r2SCAN+U gives Ca3Fe2O5Cl2 (Imm2) a volume of the conventional unit cell (24 atoms) of 348.0 Å³. PET-OMat-S (machine-learned potential) predicts that Ba2TaPt4Si3 (P-4m2) has a volume of the conventional unit cell (10 atoms) of 205.0 Å³ and a volume per atom of 20.50 Å³.